Simulation summary

According to r²SCAN+U, MgNiFe4O8 (C2/m) (at 300 K) has a single-grain lattice thermal conductivity κl (a axis, 100 nm grain) of 10 W m⁻¹ K⁻¹, a lattice contribution to the thermal conductivity along b within one grain of size 100 nm of 12 W m⁻¹ K⁻¹ and a c-axis lattice thermal conductivity of a single 100 nm grain of 10 W m⁻¹ K⁻¹.
At the HSE06 hybrid DFT level, Ba3Zn6Si4TeO20(100) surface (C2/m) (2 O termination above O, from the bulk band edges) shows a conduction band minimum below the vacuum level of 3.55 eV.
According to r²SCAN+rVV10, InHf4S8 (R-3m) has an elastic shear modulus of 23.1 GPa, a Young's modulus of 53.6 GPa, a Poisson coefficient of 0.16, a ρ_calc of 5.46 g/cm³, a hydrostatic bulk modulus of 17.4 GPa and an AU of 5.2.
According to r²SCAN+rVV10, Rb3ScCr2Se6 (C2/m) has an energy above the convex hull of 19 meV/atom, a cohesive energy (E_coh) of 3.87 eV atom⁻¹ and a ρ_calc of 4.81 g/cm³.